Computed values

crystal, space group, theory, result
tetragonal MgGa₂Te₄ (1 0 3) surface, I4̄, r2SCAN+rVV10, surface energy 0.5 J/m²
cubic LiAlSi (1 1 0) surface, F4̄3m, r²SCAN, work function 3.9 eV
colquiriite-type LiCaFeF₆, -, HSE06, volume 13 Å³ per atom
Zr2Pd2InSb, I-42d, r²SCAN, highest phonon frequency 212 cm-1; highest longitudinal phonon frequency at gamma 212 cm-1; mean phonon frequency 150 cm-1; Debye temperature of the mean phonon frequency 287 K; widest phonon gap 0 cm-1; zero point energy 27.9 meV/atom